Calculated properties

monoclinic Cl<sub>8</sub>CsFe<sub>2</sub>Ni (space group No. 12) by r2SCAN+U+rVV10 => number of 5p electrons per cesium atom in filled states 6.0, mean energy of the filled cesium 5p states measured from the Fermi level -7.41 eV, number of 3d electrons per nickel atom in filled states 8.3, mean energy of the filled nickel 3d states measured from the Fermi level -4.46 eV, number of 3d electrons per iron atom in filled states 6.0, mean energy of the filled iron 3d states measured from the Fermi level -5.49 eV
monoclinic Al<sub>7</sub>Co<sub>2</sub>Fe<sub>5</sub> (space group No. 12) by r2SCAN+DMFT at 600 K with a fixed double counting => DMFT magnetic-ion character of the band-edge states (lesser of the two edge values, 0 if there is no gap or a broad band defines it) 0.00 %
monoclinic Pb<sub>3</sub>S<sub>2</sub>Se (space group No. 15) by PET-OMAD-S (machine-learned potential) => lowest optical phonon frequency at Γ (imaginary shown as negative) 36.84 cm^-1
monoclinic ordered Ta<sub>0.25</sub>Nb<sub>0.75</sub>VO<sub>5</sub> (space group No. 6), electron transport by HSE06+SOC => absolute Seebeck coefficient S(T = 600 K) at doping level N = 1e+18 cm⁻³ -605 uV/K, absolute Seebeck coefficient S(T = 600 K) at doping level N = 1e+19 cm⁻³ -408 uV/K, absolute Seebeck coefficient S(T = 600 K) at doping level N = 1e+20 cm⁻³ -221 uV/K, absolute Seebeck coefficient S(T = 600 K) at doping level N = 1e+21 cm⁻³ -75 uV/K